Calculated properties

Q: What does DFT (r2SCAN) give for orthorhombic Ge1 H1 Hf1 (#63)?
A: The unit cell volume (12 atoms) is 156.4 Å³.

Q: What does PBE+D3(BJ) give for hexagonal Pb1 Se2 Zn1 (#187)?
A: The volume of the unit cell is 246.3 Å³, the number of atoms in the cell is 8 and the volume per atom is 30.79 Å³.

Task: estimate the DFT (PBEsol) result for Mg2STe (P3m1).
Answer: cell volume V 220.2 Å³ and number of atoms in the cell 8

Task: estimate the PET-OMat-S (machine-learned potential) result for triclinic C3 Ge2 Si2 Sn1 (#1).
Answer: cell volume (8 atoms) 116.5 Å³

Task: estimate the DFT (r2SCAN) result for hexagonal Ga1 Pd1 Sc1 (#189).
Answer: conventional cell volume 154.9 Å³ and number of atoms in the cell 9

Task: estimate the DFT (r2SCAN) result for tetragonal Hf1 Sb1 V1 (#139).
Answer: unit cell volume 230.0 Å³, number of atoms in the cell 12 and volume per atom 19.17 Å³

Q: What does DFT (r2SCAN) give for cubic Hf1 Sc1 Zn4 (#216)?
A: The volume of the unit cell (24 atoms) is 391.9 Å³ and the volume per atom is 16.33 Å³.

Task: estimate the DFT-LDA result for MnFe2Al (P4/mmm).
Answer: conventional cell volume 44.34 Å³ and number of formula units Z 1